Simulation summary

When Cd3ZnSeTe3 in R3m (-2.25% biaxial strain in the (10-10) plane, other dimensions held) is calculated with SevenNet-0 (machine-learned potential), the lowest zone-center optical phonon frequency (negative if imaginary) is 21.12 cm⁻¹. We ran r2SCAN on CaLa2In3 in P-3m1 and found that its bulk elastic modulus is 47 GPa. We ran r²SCAN+rVV10 on Cu6TaNbTe8 in P-4m2 (for T = 300 K) and found that its cubic-to-harmonic force ratio in percent at classical thermal displacements is 19, its percentage of the inverse lifetime of heat-carrying phonons due to four-phonon collisions is 8 and its coherence contribution to lattice thermal conductivity in percent is 1. We ran HSE06 on La3ReO6Cl3 in P63/m and found that its calculated lowest direct bandgap is 2.47 eV. When Si0.194C0.806:H glass (28 at.% H, 1.901 g/cc) is calculated with r²SCAN+rVV10 (remark: a learned potential made the glass), the vibrational specific heat (harmonic, T = 500 K) is 1.35 J g⁻¹ K⁻¹ and the vibrational specific heat (harmonic, T = 600 K) is 1.50 J g⁻¹ K⁻¹. We ran AM05 on TiSi3C4 in R3m and found that its E_form is -0.14 eV atom⁻¹. When a Ba-site vacancy in tetragonal Ba2YTaO6 is calculated with HSE06, the (0/2-) thermodynamic transition level above the valence band edge is 0.71 eV and the (0/2-) thermodynamic transition level below the conduction band edge is 4.35 eV. When free carriers (electrons) in Li2B6O9F2 in Cc is calculated with HSE06 + spin-orbit coupling, the Seebeck coefficient S at T = 600 K and doping concentration 1e+18 cm⁻³ is -530 μV K⁻¹, the Seebeck coefficient S at T = 600 K and doping concentration 1e+19 cm⁻³ is -333 μV K⁻¹, the Seebeck coefficient S at T = 600 K and doping concentration 1e+20 cm⁻³ is -152 μV K⁻¹ and the Seebeck coefficient S at T = 600 K and doping concentration 1e+21 cm⁻³ is -19 μV K⁻¹. We ran r2SCAN on BaPtZn3 in Imma and found that its E_form is -0.52 eV atom⁻¹. When Ga2Se5 in C2/m is calculated with vdW-DF3-opt2, the net magnetic moment μ is 0.00 μB/atom. We ran r²SCAN+rVV10 on Cs2Rb2BeSb2 in R-3m and found that its 5p orbital population per Sb atom (occupied states) is 4.4 and its antimony 5p band centre (filled states only, valence band top at zero) is -0.70 eV. We ran r2SCAN on Y2Ni3ZnSi4 in P-4m2 and found that its mean atoms-in-molecules (AIM) basin volume for Y is 14.4 Å³, its mean atoms-in-molecules (AIM) basin volume for Ni is 15.0 Å³, its mean atoms-in-molecules (AIM) basin volume for Zn is 13.8 Å³ and its mean atoms-in-molecules (AIM) basin volume for Si is 15.9 Å³. When InSb2Se4Br in C2/m is calculated with r²SCAN+rVV10, the effective hole mass parallel to b is 0.55 m₀, the hole effective mass m_h* at 14° from the (100) normal is 0.68 m₀ and the hole mass 14° off the c-axis is 2.0 m₀. We ran r²SCANh on Li2Si(CN2)3 in R-3c and found that its net magnetic moment μ is 0.00 μB/atom. When C9H8CuN4O3 in P-1 is calculated with HSE06, the magnitude of the largest Cu magnetic moment within atomic spheres is 0.72 μ_B. We ran r2SCAN on MgCdHg2Se4 in Cm and found that its mean distance between the selenium site and the 4 closest atoms is 2.647 Å. When HfTi5Fe6 in Cmmm is calculated with r2SCAN, the R at λ = 450 nm is 59 %, the R at λ = 550 nm is 58 %, the R at λ = 633 nm is 59 % and the R at λ = 650 nm is 58 %. We ran r2SCAN on Y2Ti3Si4 in P21/c and found that its elastic shear modulus is 83.7 GPa, its elastic modulus is 203 GPa, its negative ratio of transverse to axial strain is 0.21, its mass density is 4.47 g/cm³, its bulk modulus (K) is 117 GPa and its A_U is 0.12. When TiAu3 in Pm-3m is calculated with PBEsol+DMFT, the largest long-lived d-shell local moment in the paramagnetic state is 1.287 μ_B, the largest unscreened (instantaneous) d-shell local moment is 1.942 μ_B and the quasi-particle mass in units of the bare band mass is 2.014. We ran r2SCAN on TaNbWMn in F-43m and found that its Ta magnetic moment is -0.27 μ_B, its Nb magnetic moment is -0.31 μ_B, its W magnetic moment is 0.15 μ_B and its Mn magnetic moment is 1.40 μ_B. We ran HSE06 on Y2PdTe in R3m and found that its calculated electronic band gap is 0.00 eV. When a neutral Ag-site vacancy in Tl4Ag3AuTi2Te8 in P222 is calculated with r²SCAN+rVV10, the net magnetic moment of the vacancy supercell relative to the pristine supercell is 0.00 μ_B. When MgCdTeSe in R3m is calculated with r²SCAN+rVV10, the E_hull is 72 meV per atom, the cohesive energy E_c is 3.01 eV atom⁻¹, the mass density is 4.69 g/cm³ and the heat of formation with spin-orbit effects included is -0.918 eV atom⁻¹. When Cu2ZnSnSe4 in I-42m (-2.4% uniaxial strain along [110], other dimensions held) is calculated with r2SCAN, the lowest zone-center optical phonon frequency (negative if imaginary) is 56.74 cm⁻¹.